Calculated properties

Cu2NaSbS4 (space group I-42m, no. 121) by r²SCAN => unit cell volume (16 atoms) 346.4 Å³